We ran r²SCAN+rVV10 shifted to the HSE06 gap on C10H11Cl2N3Pd (P-1, triclinic) and found that its energy at which direct absorption first reaches 1 per micrometre is 4.29 eV, its calculated onset–gap separation (E_onset − E_gap) is 0.14 eV, its energy at which direct absorption first reaches 10 per micrometre is 4.63 eV, its direct absorption coefficient at 589 nm is 0.00 per μm and its maximum theoretical PV efficiency for a 0.5-micrometer-thick absorber (direct absorption only) is 0.0 %. When Y2Si2O7 (P2_1/m, monoclinic) is calculated with r²SCAN shifted to the HSE06 gap, the energy at which direct absorption first reaches 1 per micrometre is 7.65 eV, the calculated onset–gap separation (E_onset − E_gap) is 0.57 eV, the energy at which direct absorption first reaches 10 per micrometre is 7.95 eV, the direct absorption coefficient at 589 nm is 0.00 per μm and the maximum theoretical PV efficiency for a 0.5-micrometer-thick absorber (direct absorption only) is 0.0 %. When NaBaPaO4 (Imma) is calculated with r²SCAN shifted to the HSE06 gap, the energy at which direct absorption first reaches 1 per micrometre is 5.27 eV, the calculated onset–gap separation (E_onset − E_gap) is 0.42 eV, the energy at which direct absorption first reaches 10 per micrometre is 5.69 eV, the direct absorption coefficient at 589 nm is 0.00 per μm and the maximum theoretical PV efficiency for a 0.5-micrometer-thick absorber (direct absorption only) is 0.0 %. We ran r²SCAN shifted to the HSE06 gap on Ca3SeO6 (P2_1/c, monoclinic) and found that its energy at which direct absorption first reaches 1 per micrometre is 5.26 eV, its calculated onset–gap separation (E_onset − E_gap) is 0.45 eV, its energy at which direct absorption first reaches 10 per micrometre is 5.77 eV, its direct absorption coefficient at 589 nm is 0.00 per μm and its maximum theoretical PV efficiency for a 0.5-micrometer-thick absorber (direct absorption only) is 0.0 %. When CaFeSn(PO4)3 (R3c) is calculated with r²SCAN+U shifted to the HSE06 gap, the energy at which direct absorption first reaches 1 per micrometre is 4.22 eV, the calculated onset–gap separation (E_onset − E_gap) is 0.15 eV, the energy at which direct absorption first reaches 10 per micrometre is 4.38 eV, the direct absorption coefficient at 589 nm is 0.00 per μm and the maximum theoretical PV efficiency for a 0.5-micrometer-thick absorber (direct absorption only) is 0.0 %. When Li3PoO3(OH) (P2_1/m, monoclinic) is calculated with r²SCAN+rVV10 shifted to the HSE06 gap, the energy at which direct absorption first reaches 1 per micrometre is 5.13 eV, the calculated onset–gap separation (E_onset − E_gap) is 0.36 eV, the energy at which direct absorption first reaches 10 per micrometre is 5.18 eV, the direct absorption coefficient at 589 nm is 0.00 per μm and the maximum theoretical PV efficiency for a 0.5-micrometer-thick absorber (direct absorption only) is 0.0 %. We ran r²SCAN+rVV10 shifted to the HSE06 gap on C10H10CuN2O4 (P-1) and found that its energy at which direct absorption first reaches 1 per micrometre is 4.28 eV, its calculated onset–gap separation (E_onset − E_gap) is 0.41 eV, its direct absorption coefficient at 589 nm is 0.00 per μm and its maximum theoretical PV efficiency for a 0.5-micrometer-thick absorber (direct absorption only) is 0.0 %. When the calcium gallium tin oxide CaGa2SnO6 (R3, rhombohedral) is calculated with r²SCAN shifted to the HSE06 gap, the energy at which direct absorption first reaches 1 per micrometre is 4.14 eV, the calculated onset–gap separation (E_onset − E_gap) is 0.26 eV, the energy at which direct absorption first reaches 10 per micrometre is 4.87 eV, the direct absorption coefficient at 589 nm is 0.00 per μm and the maximum theoretical PV efficiency for a 0.5-micrometer-thick absorber (direct absorption only) is 0.0 %. We ran r²SCAN+rVV10 shifted to the HSE06 gap on BiXeF9 (P-1, triclinic) and found that its energy at which direct absorption first reaches 1 per micrometre is 3.89 eV, its calculated onset–gap separation (E_onset − E_gap) is 0.03 eV, its direct absorption coefficient at 589 nm is 0.00 per μm and its maximum theoretical PV efficiency for a 0.5-micrometer-thick absorber (direct absorption only) is 0.1 %. We ran r²SCAN shifted to the HSE06 gap on the strontium samarium aluminum oxide SrSmAlO4 (I4mm, tetragonal) (remark: 4f levels left out) and found that its energy at which direct absorption first reaches 1 per micrometre is 5.90 eV, its calculated onset–gap separation (E_onset − E_gap) is 0.96 eV, its energy at which direct absorption first reaches 10 per micrometre is 6.69 eV, its direct absorption coefficient at 589 nm is 0.00 per μm and its maximum theoretical PV efficiency for a 0.5-micrometer-thick absorber (direct absorption only) is 0.0 %. We ran r²SCAN shifted to the HSE06 gap on Rb2Pu3O8(SeO3)2 (P-1, triclinic) and found that its energy at which direct absorption first reaches 1 per micrometre is 2.83 eV, its calculated onset–gap separation (E_onset − E_gap) is 0.12 eV, its energy at which direct absorption first reaches 10 per micrometre is 2.98 eV, its direct absorption coefficient at 589 nm is 0.00 per μm and its maximum theoretical PV efficiency for a 0.5-micrometer-thick absorber (direct absorption only) is 6.2 %. When C6H20CuMnO16 (P-1, triclinic) is calculated with r²SCAN+U+rVV10 shifted to the HSE06 gap, the energy at which direct absorption first reaches 1 per micrometre is 4.14 eV, the calculated onset–gap separation (E_onset − E_gap) is 0.41 eV, the energy at which direct absorption first reaches 10 per micrometre is 5.70 eV, the direct absorption coefficient at 589 nm is 0.00 per μm and the maximum theoretical PV efficiency for a 0.5-micrometer-thick absorber (direct absorption only) is 0.1 %.